Simulation summary

MgHg3S4 (P-43m), neutral Mg vacancy (V(Mg)), in the magnesium-rich limit / r²SCAN+rVV10 / net magnetic moment change Δμ: 0.0 μ_B
KLi2AgI4 (I-42m) / r²SCAN+rVV10 / electron band mass: 0.33 m0
S (P3_221) / r²SCAN+D3(BJ) / hole effective mass mh* harmonically averaged over directions: 1.452 m0
K2ZrSi3O9 (P6_3/m), electron carriers / HSE06 + spin-orbit coupling / largest ratio of power factor to scattering time at room temperature with a thermopower of at least 100 μV/K in magnitude: 3.5 ×10¹⁰ W/(m K² s) / largest ratio of power factor to scattering time at 600 K with a thermopower of at least 100 μV/K in magnitude: 10 ×10¹⁰ W/(m K² s)
alpha-MgAgSb, Ag vacancy (V(Ag)), 4a (0, 0, 0.25), allowed μi giving the lowest defect ΔHf / r²SCAN with HSE06 band edges / defect formation energy with EF halfway between the VBM and CBM: 0.03 eV
FePd7(112) surface (I4/mmm) / DFT (r2SCAN) / work function φ: 4.78 eV
Cs2O2 (Immm), F atom occupying an O lattice site (F(O)), under the most favorable growth conditions for the defect / r²SCAN+rVV10 with HSE06 band edges (remark: further charges may be stable) / energy of formation for net charge 0 with the electron chemical potential at the VBM: 1.13 eV / energy of formation for net charge -1 with the electron chemical potential at the VBM: 2.23 eV
AgZnF3 (R-3) / DFT (r2SCAN) / B/G: 7.57 / longitudinal wave velocity: 4.14 km/s / shear sound velocity: 1.39 km/s / average sound speed v_avg: 1.58 km/s / TD: 196 K / κL,min: 0.67 W/mK
K2MnH6 (Fm-3m), (110) surface, 8.6 Å film / MS0 / E_vac − E_VBM: 6.10 eV
La2OS2 (P2_1/c), temperature: 600 K / DFT (r2SCAN) / lattice thermal conductivity: 1.7 W/mK / phonon thermal conductivity of the isotopically pure crystal: 1.7 W/mK / lattice thermal conductivity at a grain size of 100 nm: 1.4 W/mK / phonon thermal diffusivity: 0.99 mm²/s / CV: 1.77 MJ/(m³ K) / heat-capacity-weighted anharmonic linewidth (% of frequency): 4.4
ZrSn2Se6 (R-3) / r²SCAN+D3(BJ) (remark: without LO-TO splitting) / highest optical phonon frequency at Γ: 249 1/cm
Zn0.622Pb0.378S (F-43m), disordered solid solution / DFT (r2SCAN) (remark: The cell didn't keep the structure that is given, since its atoms moved up to 1.4 Å from their sites and it was strained by 6%, so its values are those of a distorted form) / avg. interatomic distance for bonded Zn–S pairs: 2.37 Å / avg. interatomic distance for bonded Pb–S pairs: 2.88 Å